Ba<sub>2</sub>H<sub>4</sub>Pd [#11] / r²SCAN / E<sub>f</sub> -0.6 eV atom⁻¹
Ge<sub>2</sub>LaRu<sub>2</sub> [#139] / r²SCAN / E<sub>f</sub> -0.7 eV atom⁻¹
Na2ZrF6 [P-31m] / r²SCAN / E<sub>f</sub> -3.6 eV atom⁻¹
BiBr<sub>6</sub>Cs<sub>2</sub>In [#87] / r2SCAN+rVV10 / E<sub>f</sub> -1.3 eV atom⁻¹
TaN2 [I4/mcm] / r²SCAN / E<sub>f</sub> -0.5 eV atom⁻¹
(H<sub>3</sub>O)Cs<sub>3</sub>(SO<sub>4</sub>)<sub>2</sub>·H<sub>2</sub>O [#1] / r²SCAN / E<sub>f</sub> -1.6 eV atom⁻¹
B<sub>2</sub>Be<sub>2</sub>O<sub>3</sub> [#141] / r²SCAN / E<sub>f</sub> -1.9 eV atom⁻¹
dysprosium metaborate [#5] / r²SCAN / E<sub>f</sub> -2.9 eV atom⁻¹
B33 NiTi / GGA-PBE (remark: doubtful: it includes the strain energy of another functional's geometry) / E<sub>f</sub> -0.4 eV atom⁻¹ [experimental value: NiTi (phase not stated): formation enthalpy = -15.9 kcal/mol (298 K)]
LuOs<sub>2</sub>Ta [#225] / r²SCAN / E<sub>f</sub> -0.4 eV atom⁻¹
Cl<sub>6</sub>Cu<sub>3</sub>Mo [#157] / r2SCAN+rVV10 / E<sub>f</sub> -0.8 eV atom⁻¹
Sm4Mn3Sb2O6 [I4/mmm] / r²SCAN / E<sub>f</sub> -2.5 eV atom⁻¹
LaVO4 [P6222] / r²SCAN / E<sub>f</sub> -3.2 eV atom⁻¹
KNaB<sub>2</sub>C<sub>2</sub>N<sub>2</sub>H<sub>6</sub> [#164] / HSE / E<sub>f</sub> -0.3 eV atom⁻¹
BaN<sub>2</sub>Ti [#129] / HSE / E<sub>f</sub> -1.4 eV atom⁻¹
Hg4Te3S [P-43m] / GGA-PBEsol / E<sub>f</sub> -0.1 eV atom⁻¹
AlCaGaO<sub>4</sub> [#74] / HSE / E<sub>f</sub> -2.6 eV atom⁻¹
O<sub>8</sub>Si<sub>3</sub>Ti [#10] / rSCAN (remark: doubtful: it includes the strain energy of another functional's geometry) / E<sub>f</sub> -3.0 eV atom⁻¹
iridium monoboride [#194], non-spin-polarized / r²SCAN / E<sub>f</sub> -0.1 eV atom⁻¹
Na2CdPb [F-43m] / GGA-PBE / E<sub>f</sub> -0.2 eV atom⁻¹
Ag<sub>2</sub>F<sub>6</sub>Mg [#14] / r²SCAN / E<sub>f</sub> -2.1 eV atom⁻¹
C<sub>2</sub>HfTa [#166] / GGA-PBE (remark: doubtful: it includes the strain energy of another functional's geometry) / E<sub>f</sub> -0.9 eV atom⁻¹
Ca<sub>4</sub>S<sub>4</sub>SeSn [#87] / r²SCAN / E<sub>f</sub> -2.0 eV atom⁻¹
ordered Sc<sub>0.5</sub>In<sub>0.5</sub>N [#156] / GGA-PBE / E<sub>f</sub> -0.8 eV atom⁻¹